AlCu (P-6m2) by DFT-LDA -> unit cell volume 25.31 Å³, number of atoms in the cell 2
monoclinic Hg₂TeS (Cm) by r2SCAN+rVV10 -> cell volume V 478.1 Å³, number of formula units Z 4
rhombohedral NaLi₂WF₆ (R3̄) by WC (remark: doubtful: a missing or small moment may come from starting with too little spin, or none) -> unit-cell volume (hexagonal axes) 367.4 Å³, number of atoms in the cell 30
rhombohedral Mg₂SnGeO₆ (R3) by DFT (PBE) -> cell volume V (hexagonal axes) 325.8 Å³, number of atoms in the cell 30
trigonal GaSnAsO₆ (P3̄1c) by r2SCAN meta-GGA -> volume of the unit cell (Z = 2) 183.2 Å³
Ba2La2AsP (Imma) by DFT (PBEsol) -> cell volume 736.1 Å³, number of formula units Z 4, volume per atom 30.67 Å³
Ge3Sn8C (P3m1) by GFN1-xTB (tight binding) (remark: doubtful: it relaxed to a cell whose proportions differ from the given one's by over 8%) -> cell volume 325.9 Å³, number of atoms in the cell 12
cubic Hg₃Sb₂ (Pn3̄m) by DFT-LDA -> unit-cell volume 301.3 Å³, number of atoms in the cell 10
tetragonal CsZnTlH₄ (I4mm) by DFT (PBEsol) -> unit-cell volume 229.0 Å³, number of atoms in the cell 14
tetragonal ZrSi₅N₈ (I4̄) by rev-vdW-DF2 -> conventional cell volume 299.2 Å³, number of formula units Z 2
Ti6WIr5 (Cmmm) by r2SCAN+D3(BJ)-ATM+SOC -> unit cell volume (24 atoms) 356.1 Å³
tetragonal CsNaS (P4/nmm) by DFT (PBEsol) -> conventional cell volume 175.8 Å³, number of formula units Z 2
orthorhombic V₆Co₅Ir (Immm) by PET-OMat-S (machine-learned potential) -> unit cell volume (Z = 2) 301.2 Å³, volume per atom 12.55 Å³
tetragonal HfPd₂Cu (I4/mmm) by r2SCAN meta-GGA -> volume of the conventional unit cell (8 atoms) 122.0 Å³
tetragonal SrPb₃OSe₃ (P4/mmm) by r2SCAN+rVV10 -> unit cell volume 215.1 Å³, number of atoms in the cell 8
monoclinic Pb₂₃Sn₈NbTe₃₂ (Cm) by r2SCAN+rVV10 -> volume of the conventional unit cell 4279 Å³, number of atoms in the cell 128, volume per atom 33.43 Å³
rhombohedral CdSiN₂ (R3̄m) by DFT-LDA -> cell volume V (hexagonal axes) 175.8 Å³, number of atoms in the cell 12, volume per atom 14.65 Å³
LiGaS2 (P-4m2) by TM -> volume of the conventional unit cell (4 atoms) 77.43 Å³
HgAlInS2Se2 (C2) by SevenNet-l3i5 (machine-learned potential) -> cell volume (Z = 2) 373.2 Å³
zinc-blende FeN by r2SCAN meta-GGA -> volume of the unit cell (Z = 4) 74.51 Å³, volume per atom 9.314 Å³
tetragonal Ir₂Pd (I4/mmm) by DFT (PBE) -> unit cell volume 88.71 Å³, number of atoms in the cell 6
rhombohedral Ge₃Si₁₁ (R3m) by GFN1-xTB (tight binding) -> unit cell volume (hexagonal axes) 940.6 Å³, number of atoms in the cell 42
TiGe2O6 (C2/c) by revTPSS -> cell volume V 466.3 Å³, number of formula units Z 4
Sn3MoO6 (P21/c) by r2SCAN+rVV10 -> conventional cell volume (40 atoms) 582.4 Å³